Simulation summary

We ran r²SCAN on orthorhombic La3Ru (space group Cmcm) and found that its energy above the hull (EAH) is 65 meV/atom, its cohesion energy is 4.73 eV per atom, its DOS at E_F is 1.18 per eV per atom, its bare Sommerfeld coefficient is 11.12 mJ/(mol K²) and its ρ_calc is 6.80 g/cm^3.
When tetragonal Hf3VRh2 (space group P4/mmm) is calculated with r²SCAN, the energy above the hull (EAH) is 14 meV/atom, the cohesion energy is 6.41 eV per atom, the DOS at E_F is 0.68 per eV per atom, the bare Sommerfeld coefficient is 9.60 mJ/(mol K²), the ρ_calc is 12.52 g/cm^3 and the formation enthalpy with spin-orbit coupling is -0.648 eV per atom.
We ran r2SCAN+U on K2FeF5 (space group Pnma) and found that its heat capacity at 50 K and constant volume is 49.6 J/(mol K), its heat capacity at 100 K and constant volume is 104.8 J/(mol K), its heat capacity at 200 K and constant volume is 156.0 J/(mol K), its heat capacity at 298 K and constant volume is 176.0 J/(mol K), its heat capacity at 600 K and constant volume is 192.8 J/(mol K) and its heat capacity at 1000 K and constant volume is 196.8 J/(mol K).
When orthorhombic Ba3RhAg2 (space group Pnma) is calculated with r²SCAN, the energy above the hull (EAH) is 17 meV/atom, the cohesion energy is 3.12 eV per atom, the DOS at E_F is 0.62 per eV per atom, the bare Sommerfeld coefficient is 8.76 mJ/(mol K²) and the ρ_calc is 5.92 g/cm^3.
As measured, CaB2O4 (Pbcn) has a heat capacity of 104 J/(mol K) (298 K). We ran r2SCAN, quasi-harmonic to first order, at constant pressure, with the electrons' part, if any on orthorhombic calcium metaborate (CaB2O4) (space group Pbcn) and found that its C_p(300 K) from r2SCAN is 104.3 J/(mol K).
We ran r²SCAN on Hf2Rh3Al9 (space group C2/c) and found that its energy above the hull (EAH) is 0.0 meV/atom, its cohesion energy is 5.19 eV per atom, its DOS at E_F is 0.11 per eV per atom, its bare Sommerfeld coefficient is 3.6 mJ/(mol K²), its ρ_calc is 6.94 g/cm^3 and its formation enthalpy with spin-orbit coupling is -0.799 eV per atom.
When monoclinic Na2Tl3RuO6 (space group C2/m) is calculated with r²SCAN, the energy above the hull (EAH) is 85 meV/atom, the cohesion energy is 3.73 eV per atom, the DOS at E_F is 0.16 per eV per atom, the bare Sommerfeld coefficient is 4.6 mJ/(mol K²), the ρ_calc is 8.22 g/cm^3 and the formation enthalpy with spin-orbit coupling is -1.054 eV per atom.
We ran r²SCAN on trigonal La3Rh2 (space group P-3m1) and found that its energy above the hull (EAH) is 40 meV/atom, its cohesion energy is 5.20 eV per atom, its DOS at E_F is 0.78 per eV per atom, its bare Sommerfeld coefficient is 9.20 mJ/(mol K²) and its ρ_calc is 7.07 g/cm^3.
We ran PBEsol+DMFT on Ni2CuSn (space group I4/mmm) (+1% biaxial strain in the (001) plane) and found that its electronic specific heat coefficient C_el/T is 7.684 mJ/(mol K²).
We ran r2SCAN+U on rhombohedral NiGe(BO3)2 (space group R-3) and found that its entropy of lattice vibrations at 50 K is 3 J/(mol K), its entropy of lattice vibrations at 100 K is 18 J/(mol K), its entropy of lattice vibrations at 200 K is 67 J/(mol K), its entropy of lattice vibrations at 298 K is 118 J/(mol K), its entropy of lattice vibrations at 600 K is 244 J/(mol K) and its entropy of lattice vibrations at 1000 K is 357 J/(mol K).
When tetragonal La2NiSb4 (space group P-4m2) is calculated with r2SCAN+rVV10, the energy above the hull (EAH) is 11 meV/atom, the cohesion energy is 4.46 eV per atom, the DOS at E_F is 0.50 per eV per atom, the bare Sommerfeld coefficient is 8.19 mJ/(mol K²), the ρ_calc is 7.15 g/cm^3 and the formation enthalpy with spin-orbit coupling is -0.953 eV per atom.
We ran r2SCAN, harmonic, at constant volume on tetragonal Ni3PtZn4 (space group P4/mmm) and found that its r²SCAN-calculated harmonic lattice heat capacity C_v at 298 K is 188.0 J/(mol K).
When hexagonal Y3Mg3PdGa2 (space group P-62m) is calculated with r²SCAN, the energy above the hull (EAH) is 0.0 meV/atom, the cohesion energy is 3.66 eV per atom, the DOS at E_F is 0.57 per eV per atom, the bare Sommerfeld coefficient is 11.97 mJ/(mol K²) and the ρ_calc is 4.85 g/cm^3.
We ran r²SCAN on orthorhombic TmCuS2 (space group Pnma) and found that its heat capacity at 50 K and constant volume is 32.0 J/(mol K), its heat capacity at 100 K and constant volume is 60.4 J/(mol K), its heat capacity at 200 K and constant volume is 85.2 J/(mol K), its heat capacity at 298 K and constant volume is 92.4 J/(mol K), its heat capacity at 600 K and constant volume is 98.0 J/(mol K) and its heat capacity at 1000 K and constant volume is 99.2 J/(mol K).
When monoclinic CuPdTe4 (space group P2/m) is calculated with r2SCAN+rVV10, the energy above the hull (EAH) is 74 meV/atom, the cohesion energy is 3.22 eV per atom, the DOS at E_F is 0.56 per eV per atom, the bare Sommerfeld coefficient is 7.92 mJ/(mol K²), the ρ_calc is 7.16 g/cm^3 and the formation enthalpy with spin-orbit coupling is -0.122 eV per atom.
We ran r²SCAN on monoclinic Ba6PtAg2 (space group P2_1/c) and found that its energy above the hull (EAH) is 16 meV/atom, its cohesion energy is 2.99 eV per atom, its DOS at E_F is 0.77 per eV per atom, its bare Sommerfeld coefficient is 16.29 mJ/(mol K²), its ρ_calc is 4.97 g/cm^3 and its formation enthalpy with spin-orbit coupling is -0.345 eV per atom.
When monoclinic La2Fe17C2 (space group C2/m) is calculated with r²SCAN, the energy above the hull (EAH) is 97 meV/atom, the cohesion energy is 4.83 eV per atom, the DOS at E_F is 0.53 per eV per atom, the bare Sommerfeld coefficient is 26.2 mJ/(mol K²) and the ρ_calc is 7.37 g/cm^3.
When tetragonal ZrNbFe2Ir2Ga2 (space group P-4m2) is calculated with PBEsol+DMFT, the electronic specific heat coefficient C_el/T is 23.824 mJ/(mol K²).
We ran r²SCAN on trigonal Ba6IrAg (space group P-31c) and found that its energy above the hull (EAH) is 23 meV/atom, its cohesion energy is 2.97 eV per atom, its DOS at E_F is 0.76 per eV per atom, its bare Sommerfeld coefficient is 14.40 mJ/(mol K²), its ρ_calc is 4.50 g/cm^3 and its formation enthalpy with spin-orbit coupling is -0.174 eV per atom.
We ran PBEsol+DMFT on Ca2MnN3 (space group P-1) and found that its electronic specific heat coefficient C_el/T is 10.536 mJ/(mol K²).
When Ti3Mn3N (space group Fd-3m) (double counting: fixed, bands: r2scan, kelvin: 600) is calculated with r2SCAN+DMFT at 600 K with a fixed double counting, the magnetic-ion PDOS normalized to the total DOS at the poorer DMFT gap edge (0 when the gap is absent or determined by a wide band) is 0.00 % and the electronic heat capacity coefficient by DMFT is 13.3 mJ/(mol K²).
We ran PBEsol+DMFT on SnV2Te4 (space group C2/m) and found that its electronic specific heat coefficient C_el/T is 17.010 mJ/(mol K²).
When Ag2ZnSiS4 (space group Pmn21) is calculated with r²SCAN, the heat capacity at 50 K and constant volume is 60.8 J/(mol K), the heat capacity at 100 K and constant volume is 108.0 J/(mol K), the heat capacity at 200 K and constant volume is 157.6 J/(mol K), the heat capacity at 298 K and constant volume is 177.6 J/(mol K), the heat capacity at 600 K and constant volume is 193.6 J/(mol K) and the heat capacity at 1000 K and constant volume is 197.6 J/(mol K).
When tetragonal Pt2Au (space group I4/mmm) is calculated with r²SCAN, the energy above the hull (EAH) is 51 meV/atom, the cohesion energy is 4.88 eV per atom, the DOS at E_F is 1.19 per eV per atom, the bare Sommerfeld coefficient is 8.43 mJ/(mol K²), the ρ_calc is 20.32 g/cm^3 and the formation enthalpy with spin-orbit coupling is 0.038 eV per atom.
We ran r2SCAN+rVV10 on NbNiS2 (space group P21/c) and found that its energy above the hull (EAH) is 167 meV/atom, its cohesion energy is 5.31 eV per atom, its DOS at E_F is 0.16 per eV per atom, its bare Sommerfeld coefficient is 1.56 mJ/(mol K²) and its ρ_calc is 5.16 g/cm^3.
We ran r2SCAN+rVV10 on monoclinic PdPtTe (space group C2/m) and found that its energy above the hull (EAH) is 111 meV/atom, its cohesion energy is 4.54 eV per atom, its DOS at E_F is 0.44 per eV per atom, its bare Sommerfeld coefficient is 3.09 mJ/(mol K²), its ρ_calc is 11.16 g/cm^3 and its formation enthalpy with spin-orbit coupling is -0.159 eV per atom.
We ran r²SCAN on monoclinic Y6C2S (space group C2/m) and found that its energy above the hull (EAH) is 50 meV/atom, its cohesion energy is 5.54 eV per atom, its DOS at E_F is 0.54 per eV per atom, its bare Sommerfeld coefficient is 11.43 mJ/(mol K²) and its ρ_calc is 4.51 g/cm^3.
When the (11-20) surface of BaPdSbO6 (space group P312) (5.3 Å film) is calculated with PBEsol+DMFT, the electronic specific heat coefficient C_el/T is 11.727 mJ/(mol K²).
When Nb2NiSe2S4 (space group C2/m) is calculated with r2SCAN+rVV10, the entropy of lattice vibrations at 50 K is 19.8 J/(mol K), the entropy of lattice vibrations at 100 K is 69.3 J/(mol K), the entropy of lattice vibrations at 200 K is 169.2 J/(mol K), the entropy of lattice vibrations at 298 K is 244.8 J/(mol K), the entropy of lattice vibrations at 600 K is 392.4 J/(mol K) and the entropy of lattice vibrations at 1000 K is 504.9 J/(mol K).
When trigonal ScAgPo2 (space group P-3m1) is calculated with r2SCAN+rVV10, the entropy of lattice vibrations at 50 K is 43.6 J/(mol K), the entropy of lattice vibrations at 100 K is 94.4 J/(mol K), the entropy of lattice vibrations at 200 K is 157.2 J/(mol K), the entropy of lattice vibrations at 298 K is 196.0 J/(mol K), the entropy of lattice vibrations at 600 K is 264.8 J/(mol K) and the entropy of lattice vibrations at 1000 K is 315.6 J/(mol K).
When monoclinic Ti2TaAl3 (space group P2/m) is calculated with PBEsol+DMFT, the electronic specific heat coefficient C_el/T is 10.842 mJ/(mol K²).
We ran r²SCAN on cubic Pd3AuB (space group Pm-3m) and found that its energy above the hull (EAH) is 82 meV/atom, its cohesion energy is 4.53 eV per atom, its DOS at E_F is 0.09 per eV per atom, its bare Sommerfeld coefficient is 1.05 mJ/(mol K²), its ρ_calc is 12.14 g/cm^3 and its formation enthalpy with spin-orbit coupling is -0.135 eV per atom.